[r²SCAN + spin-orbit coupling] Ti3O5(SeO3) in No. 1, hole transport: Seebeck coefficient at room temperature and a carrier concentration of 1e+18 cm⁻³ = 697 μV/K, Seebeck coefficient at room temperature and a carrier concentration of 1e+19 cm⁻³ = 499 μV/K, Seebeck coefficient at room temperature and a carrier concentration of 1e+20 cm⁻³ = 304 μV/K, Seebeck coefficient at room temperature and a carrier concentration of 1e+21 cm⁻³ = 123 μV/K
[r²SCAN + spin-orbit coupling] Li14P2O3N6 in No. 147, n-type carriers: Seebeck coefficient at room temperature and a carrier concentration of 1e+18 cm⁻³ = -442 μV/K, Seebeck coefficient at room temperature and a carrier concentration of 1e+19 cm⁻³ = -250 μV/K, Seebeck coefficient at room temperature and a carrier concentration of 1e+20 cm⁻³ = -109 μV/K, Seebeck coefficient at room temperature and a carrier concentration of 1e+21 cm⁻³ = -62 μV/K
[r²SCAN + spin-orbit coupling] WC-type NbN in No. 187, hole transport (remark: The undoped crystal's own electrons and holes change the coefficient by 10 μV/K or more up to 10²⁰ per cm³ at 300 K, up to 10²¹ at 600 K and up to 10²¹ at 900 K, and the second set's often at heavier doping and lower temperature too. Those values hang on the overlap, and on giving electrons and holes the same relaxation time. r2SCAN can close a real gap. HSE06 gives these bands no gap): Seebeck coefficient at room temperature and a carrier concentration of 1e+18 cm⁻³ = 29 μV/K, Seebeck coefficient at room temperature and a carrier concentration of 1e+19 cm⁻³ = 29 μV/K, Seebeck coefficient at room temperature and a carrier concentration of 1e+20 cm⁻³ = 32 μV/K, Seebeck coefficient at room temperature and a carrier concentration of 1e+21 cm⁻³ = 40 μV/K
[HSE06 + spin-orbit coupling] ZrP2Se6 in No. 146, hole transport: Seebeck coefficient at room temperature and a carrier concentration of 1e+18 cm⁻³ = 646 μV/K, Seebeck coefficient at room temperature and a carrier concentration of 1e+19 cm⁻³ = 448 μV/K, Seebeck coefficient at room temperature and a carrier concentration of 1e+20 cm⁻³ = 255 μV/K, Seebeck coefficient at room temperature and a carrier concentration of 1e+21 cm⁻³ = 91 μV/K
[HSE06 + spin-orbit coupling] InTeBr in P21/c, electrons: Seebeck coefficient at room temperature and a carrier concentration of 1e+18 cm⁻³ = -503 μV/K, Seebeck coefficient at room temperature and a carrier concentration of 1e+19 cm⁻³ = -307 μV/K, Seebeck coefficient at room temperature and a carrier concentration of 1e+20 cm⁻³ = -129 μV/K, Seebeck coefficient at room temperature and a carrier concentration of 1e+21 cm⁻³ = -31 μV/K
[r²SCAN + spin-orbit coupling] BaYCuSeS2 in No. 63, hole transport: Seebeck coefficient at room temperature and a carrier concentration of 1e+18 cm⁻³ = 503 μV/K, Seebeck coefficient at room temperature and a carrier concentration of 1e+19 cm⁻³ = 310 μV/K, Seebeck coefficient at room temperature and a carrier concentration of 1e+20 cm⁻³ = 153 μV/K, Seebeck coefficient at room temperature and a carrier concentration of 1e+21 cm⁻³ = 61 μV/K
[r²SCAN + spin-orbit coupling] ordered SnSe0.25S0.75 in No. 6, n-type carriers (remark: The undoped crystal's own electrons and holes change the coefficient by 10 μV/K or more up to 10¹⁸ per cm³ at 900 K, and the second set's often at heavier doping and lower temperature too. Those values hang on the gap, and on giving electrons and holes the same relaxation time. r2SCAN usually makes a gap too narrow. HSE06 gives these bands a gap of 0.99 eV): Seebeck coefficient at room temperature and a carrier concentration of 1e+18 cm⁻³ = -392 μV/K, Seebeck coefficient at room temperature and a carrier concentration of 1e+19 cm⁻³ = -203 μV/K, Seebeck coefficient at room temperature and a carrier concentration of 1e+20 cm⁻³ = -71 μV/K, Seebeck coefficient at room temperature and a carrier concentration of 1e+21 cm⁻³ = -43 μV/K
[HSE06 + spin-orbit coupling] HfS2 in No. 166, n-type carriers: Seebeck coefficient at room temperature and a carrier concentration of 1e+18 cm⁻³ = -571 μV/K, Seebeck coefficient at room temperature and a carrier concentration of 1e+19 cm⁻³ = -374 μV/K, Seebeck coefficient at room temperature and a carrier concentration of 1e+20 cm⁻³ = -188 μV/K, Seebeck coefficient at room temperature and a carrier concentration of 1e+21 cm⁻³ = -50 μV/K
[HSE06] hexagonal Pr(OH)3, n-type carriers: Seebeck coefficient at room temperature and a carrier concentration of 1e+18 cm⁻³ = -422 μV/K, Seebeck coefficient at room temperature and a carrier concentration of 1e+19 cm⁻³ = -230 μV/K, Seebeck coefficient at room temperature and a carrier concentration of 1e+20 cm⁻³ = -78 μV/K
[r²SCAN + spin-orbit coupling] In2SnTe in No. 122, hole transport (remark: The undoped crystal's own electrons and holes change the coefficient by 10 μV/K or more up to 10¹⁹ per cm³ at 300 K, up to 10¹⁹ at 600 K and up to 10²⁰ at 900 K, and the second set's often at heavier doping and lower temperature too. Those values, of which some even have their sign reversed, hang on the gap, and on giving electrons and holes the same relaxation time. r2SCAN usually makes a gap too narrow. HSE06 gives these bands a gap of 0.19 eV): Seebeck coefficient at room temperature and a carrier concentration of 1e+18 cm⁻³ = 4 μV/K, Seebeck coefficient at room temperature and a carrier concentration of 1e+19 cm⁻³ = 210 μV/K, Seebeck coefficient at room temperature and a carrier concentration of 1e+20 cm⁻³ = 97 μV/K, Seebeck coefficient at room temperature and a carrier concentration of 1e+21 cm⁻³ = 36 μV/K
[r²SCAN + spin-orbit coupling] RbPO2F2 in No. 62, hole transport (remark: The holes are so heavy that they may hop rather than move in bands, which the calculation assumes): Seebeck coefficient at room temperature and a carrier concentration of 1e+18 cm⁻³ = 777 μV/K, Seebeck coefficient at room temperature and a carrier concentration of 1e+19 cm⁻³ = 578 μV/K, Seebeck coefficient at room temperature and a carrier concentration of 1e+20 cm⁻³ = 380 μV/K, Seebeck coefficient at room temperature and a carrier concentration of 1e+21 cm⁻³ = 178 μV/K
[HSE06 + spin-orbit coupling] ordered ZnTe0.5Se0.5 in No. 156, hole transport: Seebeck coefficient at room temperature and a carrier concentration of 1e+18 cm⁻³ = 385 μV/K, Seebeck coefficient at room temperature and a carrier concentration of 1e+19 cm⁻³ = 199 μV/K, Seebeck coefficient at room temperature and a carrier concentration of 1e+20 cm⁻³ = 71 μV/K, Seebeck coefficient at room temperature and a carrier concentration of 1e+21 cm⁻³ = 24 μV/K